## Pd3AgB (palladium silver boride) [#221]
r2SCAN results
Bader partial charge averaged over Pd sites: -0.09 e
Bader partial charge averaged over Ag sites: 0.15 e
Bader partial charge averaged over B sites: 0.13 e

## Hf-Co-Ga compound Hf2Co3Ga4 [#69]
r2SCAN results
Bader partial charge averaged over Hf sites: 1.48 e
Bader partial charge averaged over Co sites: -0.61 e
Bader partial charge averaged over Ga sites: -0.28 e

## CaSn2P2 [R-3m]
r2SCAN+rVV10 results
Bader partial charge averaged over Ca sites: 1.43 e
Bader partial charge averaged over Sn sites: 0.63 e
Bader partial charge averaged over P sites: -1.35 e

## HgCdSe2 (mercury cadmium selenide) [#31]
r2SCAN+rVV10 results
Bader partial charge averaged over Hg sites: 0.44 e
Bader partial charge averaged over Cd sites: 0.81 e
Bader partial charge averaged over Se sites: -0.63 e

## Rb2CuVS4 (rubidium copper vanadium sulfide) [#70]
r2SCAN+rVV10 results
Bader partial charge averaged over Rb sites: 0.83 e
Bader partial charge averaged over Cu sites: 0.52 e
Bader partial charge averaged over V sites: 1.57 e
Bader partial charge averaged over S sites: -0.94 e

## Rb5Au2Te [I4/mcm]
r2SCAN results
Bader partial charge averaged over Rb sites: 0.71 e
Bader partial charge averaged over Au sites: -1.00 e
Bader partial charge averaged over Te sites: -1.55 e

## Sr2Ni5Si4 (strontium nickel silicide) [#12]
r2SCAN results
Bader partial charge averaged over Sr sites: 1.38 e
Bader partial charge averaged over Ni sites: -0.56 e
Bader partial charge averaged over Si sites: 0.01 e

## Ir2NiGe (iridium nickel germanide) [#69]
r2SCAN results
Bader partial charge averaged over Ir sites: -0.45 e
Bader partial charge averaged over Ni sites: 0.21 e
Bader partial charge averaged over Ge sites: 0.68 e

## HgGa2Br6 (mercury gallium bromide) [#15]
r2SCAN+rVV10 results
Bader partial charge averaged over Hg sites: 0.05 e
Bader partial charge averaged over Ga sites: 1.37 e
Bader partial charge averaged over Br sites: -0.47 e

## Ba-Sr-Ca compound Ba4SrCa2 [#166]
r2SCAN results
Bader partial charge averaged over Ba sites: 0.31 e
Bader partial charge averaged over Sr sites: 0.07 e
Bader partial charge averaged over Ca sites: -0.59 e

## Na2LiMnH6 (sodium lithium manganese hydride) [#225]
r2SCAN results
Bader partial charge averaged over Na sites: 0.86 e
Bader partial charge averaged over Li sites: 0.88 e
Bader partial charge averaged over Mn sites: 0.94 e
Bader partial charge averaged over H sites: -0.59 e

## Sn2AsTe [#166]
r2SCAN+rVV10 results
Bader partial charge averaged over Sn sites: 0.69 e
Bader partial charge averaged over As sites: -0.79 e
Bader partial charge averaged over Te sites: -0.60 e

## V-Ga-Al compound V4Ga3Al [#6]
r2SCAN results
Bader partial charge averaged over V sites: 0.47 e
Bader partial charge averaged over Ga sites: -0.74 e
Bader partial charge averaged over Al sites: 0.33 e

## Y-Ni-Cu compound YNiCu11 [#12]
r2SCAN results
Bader partial charge averaged over Y sites: 1.78 e
Bader partial charge averaged over Ni sites: -0.28 e
Bader partial charge averaged over Cu sites: -0.14 e

## KPuGeSe4 [P21]
r2SCAN+rVV10 results
Bader partial charge averaged over K sites: 0.84 e
Bader partial charge averaged over Pu sites: 1.76 e
Bader partial charge averaged over Ge sites: 1.00 e
Bader partial charge averaged over Se sites: -0.90 e

## La2Au4Ga3Al [P-4m2]
r2SCAN results
Bader partial charge averaged over La sites: 1.64 e
Bader partial charge averaged over Au sites: -1.44 e
Bader partial charge averaged over Ga sites: 0.30 e
Bader partial charge averaged over Al sites: 1.59 e

## LaPd6Ge4 (lanthanum palladium germanide) [#187]
r2SCAN results
Bader partial charge averaged over La sites: 1.58 e
Bader partial charge averaged over Pd sites: -0.38 e
Bader partial charge averaged over Ge sites: 0.18 e

## Sr-Pt-In compound SrPt2In4 [#62]
r2SCAN results
Bader partial charge averaged over Sr sites: 1.34 e
Bader partial charge averaged over Pt sites: -1.42 e
Bader partial charge averaged over In sites: 0.37 e

## Ag4MnGe2S7 [Cc]
r2SCAN results
Bader partial charge averaged over Ag sites: 0.45 e
Bader partial charge averaged over Mn sites: 1.24 e
Bader partial charge averaged over Ge sites: 1.41 e
Bader partial charge averaged over S sites: -0.84 e

## CaV2O6 [C2/m]
r2SCAN results
Bader partial charge averaged over Ca sites: 1.66 e
Bader partial charge averaged over V sites: 2.33 e
Bader partial charge averaged over O sites: -1.05 e

## UO2F2 [#166]
r2SCAN+rVV10 results
Bader partial charge averaged over U sites: 3.19 e
Bader partial charge averaged over O sites: -0.85 e
Bader partial charge averaged over F sites: -0.74 e

## TiFeRhGa [F-43m]
r2SCAN results
Bader partial charge averaged over Ti sites: 1.43 e
Bader partial charge averaged over Fe sites: -0.35 e
Bader partial charge averaged over Rh sites: -1.25 e
Bader partial charge averaged over Ga sites: 0.17 e

## Cs2SeCl4 [#139]
r2SCAN+rVV10 results
Bader partial charge averaged over Cs sites: 0.87 e
Bader partial charge averaged over Se sites: 0.59 e
Bader partial charge averaged over Cl sites: -0.58 e

## Li10PbSi2O10 [#12]
r2SCAN results
Bader partial charge averaged over Li sites: 0.89 e
Bader partial charge averaged over Pb sites: 1.17 e
Bader partial charge averaged over Si sites: 3.30 e
Bader partial charge averaged over O sites: -1.67 e

## Ti2Co3In [P4/mmm]
r2SCAN results
Bader partial charge averaged over Ti sites: 1.35 e
Bader partial charge averaged over Co sites: -0.94 e
Bader partial charge averaged over In sites: 0.12 e

## C16H10AuN6NaS6 [#14]
r2SCAN+rVV10 results
Bader partial charge averaged over Na sites: 0.89 e
Bader partial charge averaged over Au sites: 0.39 e
Bader partial charge averaged over C sites: 0.22 e
Bader partial charge averaged over N sites: -1.38 e
Bader partial charge averaged over H sites: 0.09 e
Bader partial charge averaged over S sites: 0.41 e

## SnP2O3Cl8 [#2]
r2SCAN+rVV10 results
Bader partial charge averaged over Sn sites: 2.40 e
Bader partial charge averaged over P sites: 3.39 e
Bader partial charge averaged over O sites: -1.49 e
Bader partial charge averaged over Cl sites: -0.59 e

## BiCu2S3 (bismuth copper sulfide) [#43]
r2SCAN results
Bader partial charge averaged over Bi sites: 1.24 e
Bader partial charge averaged over Cu sites: 0.59 e
Bader partial charge averaged over S sites: -0.81 e

## Ca2AlVO6 (calcium aluminum vanadium oxide) [#14]
r2SCAN results
Bader partial charge averaged over Ca sites: 1.61 e
Bader partial charge averaged over Al sites: 2.60 e
Bader partial charge averaged over V sites: 2.39 e
Bader partial charge averaged over O sites: -1.37 e

## Y-Au-Al compound YAu7Al5 [#44]
r2SCAN results
Bader partial charge averaged over Y sites: 1.84 e
Bader partial charge averaged over Au sites: -1.52 e
Bader partial charge averaged over Al sites: 1.75 e

## Ca2Ir4ZnSi3 [P-4m2]
r2SCAN results
Bader partial charge averaged over Ca sites: 1.44 e
Bader partial charge averaged over Ir sites: -1.66 e
Bader partial charge averaged over Zn sites: 0.40 e
Bader partial charge averaged over Si sites: 1.12 e

## Ba2U3S8 (barium uranium sulfide) [#12]
r2SCAN+rVV10 results
Bader partial charge averaged over Ba sites: 1.54 e
Bader partial charge averaged over U sites: 2.11 e
Bader partial charge averaged over S sites: -1.18 e